We ran r²SCAN+rVV10 with HSE06 band edges on the F<sub>Se</sub> defect in triclinic Nb<sub>2</sub>Se<sub>9</sub> (space group #2) (2i site, fractional coordinates 0.23, 0.43, 0.09, growth regime where this defect forms most readily) (remark: further charges may be stable) and found that its midgap formation energy is 0.63 eV.

When the Si<sub>Al</sub> defect in tetragonal AgAl<sub>3</sub>As<sub>2</sub>Se<sub>2</sub> (space group #115) (1d position, fractional coordinates 0, 0, 0.5, optimal growth conditions for forming this defect) is calculated with r²SCAN with HSE06 band edges (remark: further charges may be stable), the midgap formation energy is 0.49 eV.

We ran r²SCAN with HSE06 band edges on the F<sub>O</sub> defect in orthorhombic Sr<sub>2</sub>Al<sub>2</sub>O<sub>5</sub> (space group #46) (8c site (0.14, 0.05, 0.49), most favorable growth conditions for this defect) (remark: further charges may be stable) and found that its midgap formation energy is -0.29 eV.

When the V<sub>S</sub> defect in monoclinic Ba<sub>3</sub>Sb<sub>2</sub>S<sub>7</sub> (space group #15) (Wyckoff site 8f, x = 0.05, y = 0.25, z = 0.18, optimal growth conditions for forming this defect) is calculated with r²SCAN+rVV10 with HSE06 band edges (remark: further charges may be stable), the midgap formation energy is 0.00 eV.

When the Li<sub>Zn</sub> defect in triclinic Cu<sub>2</sub>ZnSnSe<sub>3</sub>S (space group #1) (growth conditions most conducive to defect formation) is calculated with r²SCAN with HSE06 band edges, the midgap formation energy is 0.19 eV.

When the In<sub>Cd</sub> defect in orthorhombic Cu<sub>2</sub>CdSiSe<sub>4</sub> (space group #31) (growth conditions most conducive to defect formation) is calculated with r²SCAN with HSE06 band edges, the midgap formation energy is 0.52 eV.

When the H<sub>i</sub> defect in monoclinic Cu<sub>2</sub>HgGeTe<sub>2</sub>Se<sub>2</sub> (space group #5) (growth conditions most conducive to defect formation) is calculated with r²SCAN+rVV10 with HSE06 band edges, the midgap formation energy is 1.48 eV.

When In on Ge's site in CuInGeSe4 (space group I-4) (in the growth that favours it most) is calculated with r²SCAN+rVV10 with HSE06 band edges, the midgap formation energy is 0.19 eV.